Simulation summary

Q: What does PBEsol give for WAlN2 (space group P3m1, trigonal)?
A: The conventional cell volume (4 atoms) is 44.13 Å³.

Task: estimate the PBE+D3 result for AlB5As6 (space group Amm2, orthorhombic).
Answer: conventional cell volume (Z = 2) 471.3 Å³ and volume per atom 19.64 Å³

Task: estimate the HSEsol result for La6WO12 (space group R-3).
Answer: conventional cell volume (hexagonal axes) 886.4 Å³ and number of formula units Z 3

Task: estimate the MACE-MPA-0 (machine-learned potential) result for CdInAlO4 (space group Imma, orthorhombic).
Answer: conventional cell volume (Z = 4) 351.0 Å³